V2Au (P-1) | DFT-HSE06 | unit-cell volume (6 atoms): 87.01 Å³
MgSiP2 (P3m1) | DFT-PBE | unit-cell volume (4 atoms): 86.83 Å³ | volume per atom: 21.71 Å³
CuS (P4_2/mmc) | DFT-r2SCAN | unit-cell volume (Z = 2): 71.35 Å³ | volume per atom: 17.84 Å³
SrSc2O4 (Cmcm) | DFT-PBE | unit-cell volume: 359.0 Å³ | number of atoms in the cell: 28
Zr3ZnO (Cmcm) | DFT-r2SCAN | unit-cell volume (20 atoms): 338.7 Å³
Y3AuGa12 (P4/mmm) | DFT-r2SCAN | unit-cell volume (Z = 1): 301.8 Å³ | volume per atom: 18.86 Å³
LuOsSi3 (I4mm) | DFT-r2SCAN | unit-cell volume: 167.7 Å³ | number of atoms in the cell: 10
Sc4Si2TeSe (P2/m) | DFT-PBEsol | unit-cell volume: 168.0 Å³ | number of formula units Z: 1 | volume per atom: 21.00 Å³
Ba2Ca2Au4AsP3 (Cm) | DFT-r2SCAN | unit-cell volume: 565.2 Å³ | number of atoms in the cell: 24
K2Au (I4/mcm) | DFT-PBE | unit-cell volume: 502.9 Å³ | number of formula units Z: 4
NaLiNb4O10 (C2/m) | SevenNet-l3i5 (machine-learned potential) | unit-cell volume: 406.7 Å³ | number of atoms in the cell: 32
NaAuTe (P63/mmc) | DFT-PBE | unit-cell volume: 170.1 Å³ | number of atoms in the cell: 6
cubic perovskite CsMgF3 | DFT-r2SCAN | unit-cell volume: 73.75 Å³ | number of formula units Z: 1
Li2TiF6 (P-31m) | PET-MAD-S 1.6+D3(BJ) (machine-learned potential) | unit-cell volume: 88.78 Å³ | number of formula units Z: 1
LaLuV2O8 (I-4m2) | PET-MAD-S 1.6 (machine-learned potential) | unit-cell volume: 334.7 Å³ | number of atoms in the cell: 24 | volume per atom: 13.94 Å³
Mo2ZnC (R-3m) | DFT-PBEsol | unit-cell volume (hexagonal axes, 12 atoms): 156.5 Å³ | volume per atom: 13.04 Å³